First-principles data

[r²SCAN+D4] C2H6B2F2 (space group P-1, #2): ΔHf = -0.72 eV/atom
[r2SCAN meta-GGA] PtAg4Au (space group P4/mmm, #123): ΔHf = -0.03 eV/atom
[HSE06 hybrid DFT] CsVF3 (space group P63/mmc, #194): ΔHf = -3.09 eV/atom
[vdW-DF3-opt2] BeAl2O4 (space group Pnma): ΔHf = -3.19 eV/atom [lab value: formation enthalpy -2300.8 kJ/mol (chrysoberyl, 298.15 K)]
[rev-vdW-DF2] Zn2Ga4SeS7 (space group Pm, #6): ΔHf = -0.68 eV/atom
[r²SCAN+rVV10] AgNa4Cl5 (space group Immm, #71) (remark: doubtful: it includes the strain energy of another functional's geometry): ΔHf = -1.84 eV/atom
[MACE-MPA-0 (machine-learned potential)] Na2CrSnI6 (space group R3, #146): ΔHf = -0.88 eV/atom
[r2SCAN meta-GGA] Ru5Ga6 (space group Immm): ΔHf = -0.30 eV/atom
[r2SCAN meta-GGA] C40 tantalum disilicide: ΔHf = -0.46 eV/atom [lab value: formation enthalpy -28 kcal/mol (C40)]
[MACE-MPA-0 (machine-learned potential)] RuPdP (space group P4/nmm, #129): ΔHf = -0.52 eV/atom
[r2SCAN meta-GGA] La3YGe2C (space group Immm, #71): ΔHf = -0.71 eV/atom
[GGA-PBEsol] BaCaNi2Si2 (space group P4mm, #99): ΔHf = -0.55 eV/atom
[r2SCAN meta-GGA] La10Ga3Bi3 (space group P-62m, #189): ΔHf = -0.72 eV/atom
[r2SCAN meta-GGA] La6Mg23Sb (space group Fm-3m, #225): ΔHf = -0.22 eV/atom
[r2SCAN meta-GGA] Ba2Ca8Mg (space group P4/mmm, #123): ΔHf = 0.07 eV/atom
[r2SCAN meta-GGA] Zn2SnS4 (space group I-4, #82): ΔHf = -0.73 eV/atom
[r2SCAN meta-GGA] β-distrontium silicate: ΔHf = -3.30 eV/atom [lab value: formation enthalpy -2329 kJ/mol (monoclinic)]
[PET-MAD-S 1.6 (machine-learned potential)] Al4TeS3Se2 (space group Cm): ΔHf = -1.04 eV/atom
[GGA-PBEsol] HfTi2N (space group Cmmm, #65): ΔHf = -1.13 eV/atom
[MS1] Ca2IrH5 (space group I4mm, #107): ΔHf = -0.64 eV/atom
[r²SCAN+U] La2Cu2O5 (space group Cc, #9): ΔHf = -2.40 eV/atom
[HSEsol] caesium silver indium chloride double perovskite (space group Fm-3m, #225): ΔHf = -1.56 eV/atom
[r²SCAN+rVV10] YPSe4 (space group P-1, #2): ΔHf = -0.99 eV/atom
[r2SCAN meta-GGA] HfTa2AlC3 (space group R3m, #160): ΔHf = -0.56 eV/atom
[r²SCAN+rVV10] RuPSe (space group P21/c, #14): ΔHf = -0.71 eV/atom
[HSE06+D3(BJ)] Sb4Se3Te3 (space group R-3m, #166) (remark: doubtful: it includes the strain energy of another functional's geometry): ΔHf = -0.18 eV/atom
[DFT-LDA] Co2FeB2 (space group P4/mbm, #127) (remark: doubtful: it includes the strain energy of another functional's geometry): ΔHf = -0.26 eV/atom
[r²SCAN+rVV10] MgHg4Se5 (space group I-4m2, #119): ΔHf = -0.47 eV/atom
[r²SCAN+U] CaSc2VO6 (space group P1, #1): ΔHf = -3.35 eV/atom
[r2SCAN meta-GGA] Pd6PtAl (space group P4/mmm, #123): ΔHf = -0.33 eV/atom
[DFT-LDA] PdNi2Sn (space group P4/mmm, #123): ΔHf = -0.31 eV/atom
[SCAN] MgIr2Ga2 (space group P4/mbm, #127) (remark: doubtful: it includes the strain energy of another functional's geometry): ΔHf = -0.53 eV/atom